DFT results

| compound | space group | case | theory | result |
|---|---|---|---|---|
| ZnCN₂ | I4̄2d, No. 122 | at 300 K | DFT-r2SCAN | 3rd-order/2nd-order force ratio in percent for thermal displacements with classical statistics 16; percent 4-phonon contribution to τ⁻¹ of heat-carrying phonons 31; coherence contribution to lattice thermal conductivity in percent 7 |
| MgPt(BO₃)₂ | R3̄, No. 148 | at 600 K | DFT-r2SCAN | 3rd-order/2nd-order force ratio in percent for thermal displacements with classical statistics 17; percent 4-phonon contribution to τ⁻¹ of heat-carrying phonons 8; coherence contribution to lattice thermal conductivity in percent 3 |
| D023 MnPd3 | I4/mmm | at 300 K | DFT-r2SCAN | 3rd-order/2nd-order force ratio in percent for thermal displacements with classical statistics 18; percent 4-phonon contribution to τ⁻¹ of heat-carrying phonons 8; coherence contribution to lattice thermal conductivity in percent 8 |
| Sr₆Se₅S | C2/m, No. 12 | at 300 K | r²SCAN+rVV10 | 3rd-order/2nd-order force ratio in percent for thermal displacements with classical statistics 18; percent 4-phonon contribution to τ⁻¹ of heat-carrying phonons 11 |
| tetragonal Ba2YCu3O6 | P4/mmm | at 300 K | DFT-r2SCAN | 3rd-order/2nd-order force ratio in percent for thermal displacements with classical statistics 20; percent 4-phonon contribution to τ⁻¹ of heat-carrying phonons 10; coherence contribution to lattice thermal conductivity in percent 7 |
| GaVF6 | R-3 | at 300 K | r²SCAN+U | 3rd-order/2nd-order force ratio in percent for thermal displacements with classical statistics 19; percent 4-phonon contribution to τ⁻¹ of heat-carrying phonons 8; coherence contribution to lattice thermal conductivity in percent 5 |
| Sr₄PBr₅ | C2/m, No. 12 | at 300 K | r²SCAN+rVV10 | 3rd-order/2nd-order force ratio in percent for thermal displacements with classical statistics 24; percent 4-phonon contribution to τ⁻¹ of heat-carrying phonons 19; coherence contribution to lattice thermal conductivity in percent 9 |
| Cr₂VMoO₆ | R3, No. 146 | at 600 K | r²SCAN+U | 3rd-order/2nd-order force ratio in percent for thermal displacements with classical statistics 21; percent 4-phonon contribution to τ⁻¹ of heat-carrying phonons 4; coherence contribution to lattice thermal conductivity in percent 6 |
| Ba2Mo3O10 | C2/m | at 300 K | r²SCAN+U | 3rd-order/2nd-order force ratio in percent for thermal displacements with classical statistics 16; percent 4-phonon contribution to τ⁻¹ of heat-carrying phonons 21; coherence contribution to lattice thermal conductivity in percent 40 |
| CaAlSiH | P3m1 | at 600 K | DFT-r2SCAN | 3rd-order/2nd-order force ratio in percent for thermal displacements with classical statistics 27; coherence contribution to lattice thermal conductivity in percent 5 |
| CuFeAlO₄ | P4₁22, No. 91 | at 600 K | r²SCAN+U | 3rd-order/2nd-order force ratio in percent for thermal displacements with classical statistics 22; percent 4-phonon contribution to τ⁻¹ of heat-carrying phonons 11; coherence contribution to lattice thermal conductivity in percent 44 |
| Ga2SiS | I-42d | at 300 K | DFT-r2SCAN | 3rd-order/2nd-order force ratio in percent for thermal displacements with classical statistics 17; percent 4-phonon contribution to τ⁻¹ of heat-carrying phonons 9; coherence contribution to lattice thermal conductivity in percent 2 |
| Lu₄Zr₃O₁₂ | P1, No. 1 | at 600 K | DFT-r2SCAN | 3rd-order/2nd-order force ratio in percent for thermal displacements with classical statistics 19; percent 4-phonon contribution to τ⁻¹ of heat-carrying phonons 22; coherence contribution to lattice thermal conductivity in percent 42 |
| Ag₂CuFeO₄ | P2/m, No. 10 | at 300 K | r²SCAN+U | 3rd-order/2nd-order force ratio in percent for thermal displacements with classical statistics 18; percent 4-phonon contribution to τ⁻¹ of heat-carrying phonons 16; coherence contribution to lattice thermal conductivity in percent 1 |
| MgGa₂Te₄ | P4̄2m, No. 111 | at 300 K | r²SCAN+rVV10 | 3rd-order/2nd-order force ratio in percent for thermal displacements with classical statistics 20; percent 4-phonon contribution to τ⁻¹ of heat-carrying phonons 10; coherence contribution to lattice thermal conductivity in percent 1 |
| Ba3HfZr2O9 | P-3m1 | at 600 K | DFT-r2SCAN | 3rd-order/2nd-order force ratio in percent for thermal displacements with classical statistics 20; percent 4-phonon contribution to τ⁻¹ of heat-carrying phonons 26; coherence contribution to lattice thermal conductivity in percent 30 |